Calculated properties

compound & symmetry & case & experiment & functional & result \\
\hline
tetragonal BFe$_5$Si$_2$ & I4/mcm & - & - & PBEsol+DMFT at 600 K with a fixed double counting & DMFT magnetic-ion character of the band-edge states (lesser of the two edge values, 0 if there is no gap or a broad band defines it) 0.00 %; electronic heat capacity coefficient by DMFT 69.6 mJ/(mol K²) \\
zinc blende magnesium selenide (MgSe) & - & at 0.5 GPa & MgSe (phase not stated) at ambient pressure: standard entropy = 62.8 J/(mol K) (298 K); MgSe (rock salt, Fm-3m) at ambient pressure: heat capacity = 47.98 J/(mol K) (298 K) & PET-OMAD-S (machine-learned potential) & mean linear expansion coefficient α at 300 K 6.652 10⁻⁶/K; mode-averaged Grüneisen parameter at T = 300 K 0.634; C$_p$ at 300 K 46.24 J/(mol K); entropy at 298.15 K 69.30 J/(mol K) \\
HoVO3 & Pnma & - & - & r2SCAN+U & phonon entropy S$_{ph}$(50 K) 6.0 J/(mol K); phonon entropy S$_{ph}$(100 K) 23.0 J/(mol K); phonon entropy S$_{ph}$(200 K) 61.5 J/(mol K); phonon entropy S$_{ph}$(298 K) 96.0 J/(mol K); phonon entropy S$_{ph}$(600 K) 171.5 J/(mol K); phonon entropy S$_{ph}$(1000 K) 232.5 J/(mol K) \\
tetragonal GeHf$_3$ & P4$_2$/n & - & - & r2SCAN & isochoric heat capacity C$_V$ at T = 50 K 40.4 J/(mol K); isochoric heat capacity C$_V$ at T = 100 K 74.0 J/(mol K); isochoric heat capacity C$_V$ at T = 200 K 92.0 J/(mol K); isochoric heat capacity C$_V$ at T = 298 K 96.0 J/(mol K); isochoric heat capacity C$_V$ at T = 600 K 98.8 J/(mol K); isochoric heat capacity C$_V$ at T = 1000 K 99.6 J/(mol K) \\
monoclinic Ag$_2$Mg$_3$Sr & C2/m & - & - & r2SCAN & energy above the convex hull 41 meV per atom; atomization energy per atom 2.28 eV atom⁻¹; density of states at the Fermi level 0.42 per eV per atom; Sommerfeld constant without mass enhancement 6.00 mJ/(mol K²); mass per unit volume 4.18 g/cc \\
tetragonal Al$_4$Ba & I4/mmm & temperature: 1150, phases: both & - & r2SCAN & ΔH$_{fus}$ at 1150 K (AIMD) 113.0 kJ/mol; ΔV/V$_s$ (solid → liquid, 1150 K, AIMD) 10.7 %; density in the molten state at 1150 K (DFT-MD) 2.94 g/cc; mean atomic diffusivity D in the liquid phase (AIMD, 1150 K) 2.0 10⁻⁵ cm²/s; electronic density of states at the Fermi level of the liquid at 1150 K from ab initio molecular dynamics 0.48 per eV and atom; V$_{cryst}$ (AIMD, 1150 K) 25.00 Å^3/atom \\
TiCu2P2 & P63/mmc & - & - & r2SCAN & energy above the convex hull 67 meV per atom; atomization energy per atom 4.39 eV atom⁻¹; density of states at the Fermi level 0.38 per eV per atom; Sommerfeld constant without mass enhancement 4.50 mJ/(mol K²); mass per unit volume 5.49 g/cc \\
VZrPt2S8 & P3m1 & at 0.5 GPa & - & PBEsol+DMFT & Sommerfeld coefficient γ 46.15 mJ/(mol K²) \\
rhombohedral PdY$_2$Zn$_{16}$ & R3m & - & - & r2SCAN & energy above the convex hull 0.0 meV per atom; atomization energy per atom 2.22 eV atom⁻¹; density of states at the Fermi level 0.33 per eV per atom; Sommerfeld constant without mass enhancement 14.8 mJ/(mol K²); mass per unit volume 7.52 g/cc \\
orthorhombic Au$_2$Li & Cmcm & - & - & r2SCAN & energy above the convex hull 1 meV per atom; atomization energy per atom 3.23 eV atom⁻¹; density of states at the Fermi level 0.21 per eV per atom; Sommerfeld constant without mass enhancement 1.47 mJ/(mol K²); mass per unit volume 13.77 g/cc; formation energy with SOC -0.428 eV atom⁻¹ \\
monoclinic Hf$_3$Ir$_7$Si$_4$ & C2/m & - & - & r2SCAN & energy above the convex hull 0.0 meV per atom; atomization energy per atom 7.27 eV atom⁻¹; density of states at the Fermi level 0.37 per eV per atom; Sommerfeld constant without mass enhancement 12.0 mJ/(mol K²); mass per unit volume 15.57 g/cc; formation energy with SOC -0.997 eV atom⁻¹ \\
NiAs-type cobalt monoantimonide (CoSb) & - & - & standard entropy = 70.7 J/(mol K) (hexagonal, 298 K) & r2SCAN & phonon entropy S$_{ph}$(50 K) 5.6 J/(mol K); phonon entropy S$_{ph}$(100 K) 21.4 J/(mol K); phonon entropy S$_{ph}$(200 K) 48.4 J/(mol K); phonon entropy S$_{ph}$(298 K) 66.8 J/(mol K); phonon entropy S$_{ph}$(600 K) 100.6 J/(mol K); phonon entropy S$_{ph}$(1000 K) 125.8 J/(mol K) \\